Computed values

| Compound | Symmetry | Functional | Result |
|---|---|---|---|
| MgRh2Zn2 | P4/mbm | r2SCAN+SOC | cell volume (Z = 2) 145.4 Å³; volume per atom 14.54 Å³ |
| RbCsH2Cl4 | No. 97 | DFT-PBEsol | unit-cell volume 441.6 Å³; number of formula units Z 2; volume per atom 27.60 Å³ |
| NiTeSe2 | No. 1 | DFT-r2SCAN | unit cell volume 180.9 Å³; number of formula units Z 2 |
| RuZnBa4O8 | No. 12 | DFT-r2SCAN | conventional cell volume 435.4 Å³; number of atoms in the cell 28; volume per atom 15.55 Å³ |
| RbAsO3 | No. 221 | MACE-MPA-0 (machine-learned potential) | unit-cell volume (Z = 1) 60.58 Å³; volume per atom 12.12 Å³ |
| orthorhombic TaLaO4 | - | MACE-MPA-0+D3(BJ) (machine-learned potential) | volume of the unit cell 330.2 Å³; number of atoms in the cell 24 |
| Tl3Sb2Br9 | No. 150 | DFT-PBE | cell volume V (Z = 1) 554.3 Å³ |
| SnIn3Au2Cu2 | No. 25 | DFT-PBEsol | conventional cell volume (8 atoms) 152.4 Å³ |
| MoWC | No. 119 | SevenNet-l3i5 (machine-learned potential) | cell volume 151.8 Å³; number of atoms in the cell 12; volume per atom 12.65 Å³ |
| TiNb2C | No. 194 | PET-OMat-S (machine-learned potential) | cell volume V 123.0 Å³; number of formula units Z 2 |
| IrGe | No. 186 | optB88-vdW | conventional cell volume 85.96 Å³; number of formula units Z 2; volume per atom 21.49 Å³ |
| Cu2AlInSe4 | I-4 | PET-OMAD-S (machine-learned potential) | volume of the unit cell 362.5 Å³; number of formula units Z 2; volume per atom 22.66 Å³ |
| Ir5Hf3 | No. 55 | DFT-PBEsol | volume of the conventional unit cell (16 atoms) 257.6 Å³; volume per atom 16.10 Å³ |
| TaRuP | F-43m | DFT-r2SCAN | cell volume 197.7 Å³; number of atoms in the cell 12 |
| Fe4MoSc | No. 216 | DFT-PBEsol | unit-cell volume (Z = 4) 301.0 Å³ |
| WMgO4 | No. 63 | DFT-PBEsol | volume of the unit cell (24 atoms) 318.4 Å³; volume per atom 13.27 Å³ |
| PdCs2ICl5 | No. 107 | r2SCAN+rVV10 | cell volume V 549.2 Å³; number of atoms in the cell 18; volume per atom 30.51 Å³ |
| InCaBaSbO6 | No. 4 | DFT-HSE06 | cell volume V (20 atoms) 268.6 Å³ |
| NiCo7 | No. 225 | DFT-r2SCAN | cell volume V 344.3 Å³; number of formula units Z 4 |
| pyrochlore Hf2La2O7 | - | DFT-r2SCAN | unit cell volume 1240 Å³; number of atoms in the cell 88 |
| SnVO2 | No. 166 | DFT-PBEsol | unit-cell volume (hexagonal axes) 159.6 Å³; number of atoms in the cell 12 |
| ScOF | No. 109 | DFT-HSE06 | volume of the conventional unit cell 166.9 Å³; number of atoms in the cell 12; volume per atom 13.91 Å³ |
| Sr2CdO3 | P-3m1 | DFT (LDA) | cell volume V 88.41 Å³; number of formula units Z 1 |
| antiferroelectric orthorhombic HfPbO3 | - | r2SCAN+D3 | volume of the unit cell 558.4 Å³; number of atoms in the cell 40; volume per atom 13.96 Å³ |